Calculated properties

- CuS₄YZr (Imma), absolute temperature 300 K: DFT-r2SCAN intragrain lattice thermal conductivity along a for a grain size of 100 nm 2.0 W/(m·K), lattice contribution to the thermal conductivity along b within one grain of size 100 nm 1.7 W/(m·K), intragranular κ_lat along the c axis (grain size 100 nm) 1.6 W/(m·K)
- o-HoMnO₃, absolute temperature 600 K: r²SCAN+U intragrain lattice thermal conductivity along a for a grain size of 100 nm 2.1 W/(m·K), lattice contribution to the thermal conductivity along b within one grain of size 100 nm 2.9 W/(m·K), intragranular κ_lat along the c axis (grain size 100 nm) 2.4 W/(m·K)
- Bi₂Hf₃Pd₄Sb₂ (I4̄2m), absolute temperature 300 K: DFT-r2SCAN intragrain lattice thermal conductivity along a for a grain size of 100 nm 3.0 W/(m·K), lattice contribution to the thermal conductivity along b within one grain of size 100 nm 3.0 W/(m·K), intragranular κ_lat along the c axis (grain size 100 nm) 2.7 W/(m·K)
- F₆FeSr₂ (P2₁/c), absolute temperature 300 K: r²SCAN+U intragrain lattice thermal conductivity along a for a grain size of 100 nm 1.2 W/(m·K), lattice contribution to the thermal conductivity along b within one grain of size 100 nm 1.6 W/(m·K), intragranular κ_lat along the c axis (grain size 100 nm) 1.4 W/(m·K)
- FePtSb₂Ti₂ (I4̄2d), absolute temperature 300 K: DFT-r2SCAN intragrain lattice thermal conductivity along a for a grain size of 100 nm 5.4 W/(m·K), lattice contribution to the thermal conductivity along b within one grain of size 100 nm 5.4 W/(m·K), intragranular κ_lat along the c axis (grain size 100 nm) 5.3 W/(m·K)
- NiO₆TiY₂ (P2₁/c), absolute temperature 600 K: r²SCAN+U intragrain lattice thermal conductivity along a for a grain size of 100 nm 2.4 W/(m·K), lattice contribution to the thermal conductivity along b within one grain of size 100 nm 2.4 W/(m·K), intragranular κ_lat along the c axis (grain size 100 nm) 2.3 W/(m·K)
- As₄Cd₂GeSi (I4̄), absolute temperature 600 K: r²SCAN+rVV10 intragrain lattice thermal conductivity along a for a grain size of 100 nm 1.8 W/(m·K), lattice contribution to the thermal conductivity along b within one grain of size 100 nm 1.8 W/(m·K), intragranular κ_lat along the c axis (grain size 100 nm) 1.4 W/(m·K)
- FO₇RuTa₂ (Cmmm), absolute temperature 600 K: DFT-r2SCAN intragrain lattice thermal conductivity along a for a grain size of 100 nm 4.3 W/(m·K), lattice contribution to the thermal conductivity along b within one grain of size 100 nm 4.6 W/(m·K), intragranular κ_lat along the c axis (grain size 100 nm) 8.3 W/(m·K)
- AsSSi (P1̄), absolute temperature 300 K: r²SCAN+rVV10 intragrain lattice thermal conductivity along a for a grain size of 100 nm 4.6 W/(m·K), lattice contribution to the thermal conductivity along b within one grain of size 100 nm 10 W/(m·K), intragranular κ_lat along the c axis (grain size 100 nm) 2.5 W/(m·K)
- AlPSeZn (R3m), absolute temperature 300 K: DFT-r2SCAN intragrain lattice thermal conductivity along a for a grain size of 100 nm 14 W/(m·K), lattice contribution to the thermal conductivity along b within one grain of size 100 nm 14 W/(m·K), intragranular κ_lat along the c axis (grain size 100 nm) 6.5 W/(m·K)
- Sr2CaSe3 (Immm), at 600 K: r²SCAN+rVV10 intragrain lattice thermal conductivity along a for a grain size of 100 nm 3.2 W/(m·K), lattice contribution to the thermal conductivity along b within one grain of size 100 nm 3.3 W/(m·K), intragranular κ_lat along the c axis (grain size 100 nm) 2.8 W/(m·K)
- As₂InK₂Na (Ibam), absolute temperature 300 K: r²SCAN+rVV10 intragrain lattice thermal conductivity along a for a grain size of 100 nm 1.3 W/(m·K), lattice contribution to the thermal conductivity along b within one grain of size 100 nm 0.86 W/(m·K), intragranular κ_lat along the c axis (grain size 100 nm) 1.7 W/(m·K)
- NaGaO2 (Pna21), at 300 K: DFT-r2SCAN intragrain lattice thermal conductivity along a for a grain size of 100 nm 5.2 W/(m·K), lattice contribution to the thermal conductivity along b within one grain of size 100 nm 6.5 W/(m·K), intragranular κ_lat along the c axis (grain size 100 nm) 6.3 W/(m·K)
- AuI₂K₅O₂ (Pbam), absolute temperature 300 K: r²SCAN+rVV10 intragrain lattice thermal conductivity along a for a grain size of 100 nm 0.83 W/(m·K), lattice contribution to the thermal conductivity along b within one grain of size 100 nm 0.88 W/(m·K), intragranular κ_lat along the c axis (grain size 100 nm) 0.92 W/(m·K)
- ErCuS2 (Pnma), at 300 K: DFT-r2SCAN intragrain lattice thermal conductivity along a for a grain size of 100 nm 1.2 W/(m·K), lattice contribution to the thermal conductivity along b within one grain of size 100 nm 2.0 W/(m·K), intragranular κ_lat along the c axis (grain size 100 nm) 1.3 W/(m·K)
- Ni2CrTi3(PO4)6 (R3), at 300 K: r²SCAN+U intragrain lattice thermal conductivity along a for a grain size of 100 nm 2.5 W/(m·K), lattice contribution to the thermal conductivity along b within one grain of size 100 nm 2.5 W/(m·K), intragranular κ_lat along the c axis (grain size 100 nm) 2.4 W/(m·K)
- F₆HfLi₂ (P3̄1m), absolute temperature 300 K: DFT-r2SCAN intragrain lattice thermal conductivity along a for a grain size of 100 nm 2.6 W/(m·K), lattice contribution to the thermal conductivity along b within one grain of size 100 nm 2.6 W/(m·K), intragranular κ_lat along the c axis (grain size 100 nm) 3.2 W/(m·K)
- Mn₄Nb₂O₉ (P3̄c1), absolute temperature 300 K: r²SCAN+U intragrain lattice thermal conductivity along a for a grain size of 100 nm 3.0 W/(m·K), lattice contribution to the thermal conductivity along b within one grain of size 100 nm 3.0 W/(m·K), intragranular κ_lat along the c axis (grain size 100 nm) 3.2 W/(m·K)